At the PBEsol level, ε-iron monosilicide shows a unit cell volume of 85.30 Å³, a number of atoms in the cell of 8 and a volume per atom of 10.66 Å³.
At the AM05 level, orthorhombic Be4 Se1 Te3 (space group #38) shows a volume of the unit cell of 351.0 Å³ and a number of formula units Z of 2.
According to r2SCAN+rVV10, orthorhombic Br1 I2 Li3 (space group #44) has a volume of the conventional unit cell (12 atoms) of 352.4 Å³.
According to PBEsol, tetragonal Cl5 Rb2 Ti1 (space group #123) has a volume of the conventional unit cell (8 atoms) of 237.8 Å³.
According to r2SCAN+rVV10, K2NaPaSe4 (space group P2/m) has a conventional cell volume (8 atoms) of 233.5 Å³.
At the PET-OMat-S (machine-learned potential) level, tetragonal Ba1 In2 Sb1 (space group #99) shows a volume of the unit cell (Z = 1) of 138.9 Å³.
At the PBEsol level, orthorhombic Cu1 Rh3 Sn2 (space group #65) shows a cell volume V of 181.7 Å³, a number of atoms in the cell of 12 and a volume per atom of 15.14 Å³.
At the OFR2 level, tetragonal Ga3 Mn1 Ru4 (space group #139) shows a volume of the conventional unit cell (16 atoms) of 210.9 Å³ and a volume per atom of 13.18 Å³.